Computed values

Task: estimate the r2SCAN result for Bi2RhSc6 in P-62m.
Answer: formation energy -0.68 eV/atom